{"formula": "paralstonite barium calcium carbonate", "case": "Ca-on-Ba antisite defect (Ca_Ba)", "xc": "r²SCAN with HSE06 band edges", "remark": "further charges may be stable", "zero phonon line (electron capture at charge +1) [eV]": 4.99, "relaxation energy (electron capture at charge +1) [eV]": 1.25, "mean phonon energy (electron capture at charge +1) [meV]": 79, "classical barrier to nonradiative capture (electron capture at charge +1) [eV]": 2.79, "emission peak if radiative (electron capture at charge +1) [eV]": 3.74, "emission width at 300 K (electron capture at charge +1) [eV]": 0.78}
{"formula": "α-aluminum fluoride", "case": "Ti dopant on an Al site (Ti_Al)", "xc": "r²SCAN with HSE06 band edges", "zero phonon line (hole capture at charge 0) [eV]": 5.33, "relaxation energy (hole capture at charge 0) [eV]": 1.62, "mean phonon energy (hole capture at charge 0) [meV]": 81, "lower bound on the Huang Rhys factor (hole capture at charge 0)": 19.9, "emission peak if radiative (hole capture at charge 0) [eV]": 3.71}
{"formula": "titanite-type CaGe2O5", "sg": "C2/c", "case": "Al on Ge's site, site 4a at 0 0 0", "xc": "r²SCAN with HSE06 band edges", "remark": "further charges may be stable", "zero phonon line (electron capture at charge 0) [eV]": 2.96, "relaxation energy (electron capture at charge 0) [eV]": 1.22, "mean phonon energy (electron capture at charge 0) [meV]": 62, "lower bound on the Huang Rhys factor (electron capture at charge 0)": 19.6, "classical barrier to nonradiative capture (electron capture at charge 0) [eV]": 0.62, "emission peak if radiative (electron capture at charge 0) [eV]": 1.74}
{"formula": "cubic indium phosphide", "sg": "F4̄3m", "case": "B dopant on a P site (B_P)", "xc": "DD-RSH-CAM", "remark": "further charges may be stable", "zero phonon line (hole capture at charge -2) [eV]": 0.85, "relaxation energy (hole capture at charge -2) [eV]": 0.19, "mean phonon energy (hole capture at charge -2) [meV]": 31, "lower bound on the Huang Rhys factor (hole capture at charge -2)": 6.3, "classical barrier to nonradiative capture (hole capture at charge -2) [eV]": 0.56, "emission peak if radiative (hole capture at charge -2) [eV]": 0.66}